First-principles data

Within r2SCAN + SOC, C8H9BrN2O4 in #2 is found to have a valence spin splitting of 0.00 meV, a valence spin splitting coefficient α of 0.00 eV Å, a conduction spin splitting of 0.00 meV and a conduction spin splitting coefficient α of 0.00 eV Å. Ge3N4 in #215 was studied in DFT-r2SCAN, where its energy of formation equals 0.0 eV/atom. Measurements on Ge3N4 (phase not stated) find a formation enthalpy of -15.7 kcal/mol (298 K).